First-principles data

1. D03 Fe3Ge, (110) surface, slab: large: the study of adsorption in BEEF-vdW (on RPBE's structures) spread of the adsorption energy of N over BEEF-vdW's ensemble 0.30 eV, spread of the adsorption energy of O over BEEF-vdW's ensemble 0.20 eV, spread of the adsorption energy of N less that of O over BEEF-vdW's ensemble 0.26 eV